Computed values

[r²SCAN+rVV10] Y2IrTe [R3m, No. 160]: mean Bader basin volume (Y) = 15.9 Å³, mean Bader basin volume (Ir) = 34.0 Å³, mean Bader basin volume (Te) = 39.6 Å³
[r²SCAN+rVV10] C8H8Br2F2 [P2_1/c, No. 14]: mean Bader basin volume (C) = 8.1 Å³, mean Bader basin volume (H) = 6.3 Å³, mean Bader basin volume (Br) = 33.8 Å³, mean Bader basin volume (F) = 15.1 Å³
[r²SCAN+U] perovskite gadolinium chromite: mean Bader basin volume (Gd) = 13.8 Å³, mean Bader basin volume (Cr) = 7.4 Å³, mean Bader basin volume (O) = 11.6 Å³
[r2SCAN] Ho2SiO4S [Pbcm]: mean Bader basin volume (Ho) = 13.3 Å³, mean Bader basin volume (Si) = 2.7 Å³, mean Bader basin volume (O) = 13.2 Å³, mean Bader basin volume (S) = 27.1 Å³
[r2SCAN] Mg2Pd6P [Immm]: mean Bader basin volume (Mg) = 6.2 Å³, mean Bader basin volume (Pd) = 20.1 Å³, mean Bader basin volume (P) = 10.8 Å³
[r2SCAN] PbY3O6 [R-3, No. 148]: mean Bader basin volume (Pb) = 17.9 Å³, mean Bader basin volume (Y) = 13.3 Å³, mean Bader basin volume (O) = 16.1 Å³
[r2SCAN] La3Ag2Ga4 [C2/m, No. 12]: mean Bader basin volume (La) = 23.3 Å³, mean Bader basin volume (Ag) = 25.4 Å³, mean Bader basin volume (Ga) = 23.3 Å³
[r2SCAN] ScPdCuIn [F-43m]: mean Bader basin volume (Sc) = 10.8 Å³, mean Bader basin volume (Pd) = 21.4 Å³, mean Bader basin volume (Cu) = 16.4 Å³, mean Bader basin volume (In) = 18.9 Å³